Calculations on CIPu in #12 with r²SCAN+rVV10 yield a cohesive energy of 5.17 eV/atom, a states at Fermi level of 0.19 per eV per atom, an unenhanced Sommerfeld coefficient of 1.38 mJ/(mol K²), a density of 8.66 g/cm³ and a formation energy with spin-orbit coupling of -0.878 eV/atom. With DFT-r2SCAN, we obtain for Al₃BiPd₁₂ in #123 an energy above hull of 34 meV/atom, a cohesive energy of 4.41 eV/atom, a states at Fermi level of 0.61 per eV per atom, an unenhanced Sommerfeld coefficient of 22.9 mJ/(mol K²), a density of 10.71 g/cm³ and a formation energy with spin-orbit coupling of -0.500 eV/atom. Calculations on Ge₂Zr₅ in #15 with DFT-r2SCAN yield an energy above hull of 107 meV/atom, a cohesive energy of 5.76 eV/atom, a states at Fermi level of 0.74 per eV per atom, an unenhanced Sommerfeld coefficient of 12.18 mJ/(mol K²) and a density of 6.76 g/cm³. With DFT-r2SCAN, we obtain for Ca₂Cu₅Pd₅ in #47 an energy above hull of 16 meV/atom, a cohesive energy of 4.05 eV/atom, a states at Fermi level of 0.32 per eV per atom, an unenhanced Sommerfeld coefficient of 9.0 mJ/(mol K²) and a density of 7.95 g/cm³. Calculations on Ga₂Mg₈Ru in #12 with DFT-r2SCAN yield an energy above hull of 58 meV/atom, a cohesive energy of 2.41 eV/atom, a states at Fermi level of 0.39 per eV per atom, an unenhanced Sommerfeld coefficient of 10.1 mJ/(mol K²) and a density of 3.38 g/cm³. Calculations on BaCuIrO₅ in #2 with DFT-r2SCAN yield an energy above hull of 70 meV/atom, a cohesive energy of 4.78 eV/atom, a states at Fermi level of 0.28 per eV per atom, an unenhanced Sommerfeld coefficient of 5.36 mJ/(mol K²), a density of 7.51 g/cm³ and a formation energy with spin-orbit coupling of -1.381 eV/atom. With DFT-r2SCAN, we obtain for C₂P₂Ti₃V in #156 an energy above hull of 11 meV/atom, a cohesive energy of 6.14 eV/atom, a states at Fermi level of 0.44 per eV per atom, an unenhanced Sommerfeld coefficient of 8.32 mJ/(mol K²) and a density of 4.79 g/cm³. With DFT-r2SCAN, we obtain for PtZn with 3 of 10 Pt atoms replaced by Pd a volume change on forming from the elements of -4.91 %, a heat of formation of -0.6270 eV/atom and an energy above competing phases of -0.0035 eV/atom. With DFT-r2SCAN, we obtain for zircon-type BO₄Ta a vibrational entropy (50 K) of 1.8 J/(mol K), a vibrational entropy (100 K) of 12.0 J/(mol K), a vibrational entropy (200 K) of 40.2 J/(mol K), a vibrational entropy (298 K) of 70.2 J/(mol K), a vibrational entropy (600 K) of 147.0 J/(mol K) and a vibrational entropy (1000 K) of 216.0 J/(mol K). Calculations on Cu₂S₄VZn in #82 (lattice fixed to that of Cu₂ZnSnS₄) with PBEsol+DMFT yield an electronic heat capacity coefficient γ of 37.528 mJ/(mol K²). With DFT-r2SCAN, we obtain for Ni₁₂WZn₃ in #123 an energy above hull of 13 meV/atom, a cohesive energy of 4.38 eV/atom, a states at Fermi level of 0.59 per eV per atom, an unenhanced Sommerfeld coefficient of 22.1 mJ/(mol K²), a density of 10.09 g/cm³ and a formation energy with spin-orbit coupling of -0.112 eV/atom. Calculations on GeNbZr₂ in #123 with DFT-r2SCAN yield an energy above hull of 199 meV/atom, a cohesive energy of 5.83 eV/atom, a states at Fermi level of 0.83 per eV per atom, an unenhanced Sommerfeld coefficient of 7.84 mJ/(mol K²) and a density of 7.46 g/cm³. With DFT-r2SCAN, we obtain for AuTi₂Zn in #47 an energy above hull of 27 meV/atom, a cohesive energy of 3.92 eV/atom, a states at Fermi level of 0.64 per eV per atom, an unenhanced Sommerfeld coefficient of 6.04 mJ/(mol K²), a density of 9.21 g/cm³ and a formation energy with spin-orbit coupling of -0.381 eV/atom. Calculations on Ta3NbC5 in Cm with PBEsol+DMFT yield an electronic heat capacity coefficient γ of 7.704 mJ/(mol K²). Calculations on GeSn₅V₃ in #5 with PBEsol+DMFT yield an electronic heat capacity coefficient γ of 44.109 mJ/(mol K²). Calculations on BaPbTiNbO6 in I4/mmm with PBEsol+DMFT yield an electronic heat capacity coefficient γ of 8.48 mJ/(mol K²).